Simulation summary

BaCaZnIn in #216 by r²SCAN → ħω_p 4.41 eV, root-mean-square Fermi velocity 5.56 ×10⁵ m/s, product of electrical resistivity ρ and carrier mean free path λ 15.2 ×10⁻¹⁶ Ω m²
GdHg$_3$ in #194 by r²SCAN → ħω_p 4.65 eV, root-mean-square Fermi velocity 6.42 ×10⁵ m/s, product of electrical resistivity ρ and carrier mean free path λ 15.7 ×10⁻¹⁶ Ω m², minimum plasma frequency 4.43 eV, maximum Drude plasma frequency 4.75 eV, resistivity scaling figure of merit ρλ for the best axis 15.1 ×10⁻¹⁶ Ω m²